First-principles data

Sc4PdZn3 [P4/mmm, No. 123] by r²SCAN (remark: metallic, and in good metals electrons carry most of the heat) → bulk over shear modulus 1.90, longitudinal sound speed 5.30 km/s, transverse sound speed 2.95 km/s, mean sound speed 3.28 km/s, Debye temperature 371 K, minimum lattice thermal conductivity 0.90 W/(m K)
CuAl2-type Fe2B, dilute-limit Pt incorporation by r²SCAN (remark: it replaces Fe; with a chemical potential of -0.19 eV for the replaced atom) → heat of solution from its element 0.21 eV
CsNaF2 [P4/nmm] by r2SCAN+rVV10 → formation energy -2.93 eV/atom
LaRh2Sn [Pmmn, No. 59] by r²SCAN → states at Fermi level with spin-orbit coupling 0.51 per eV per atom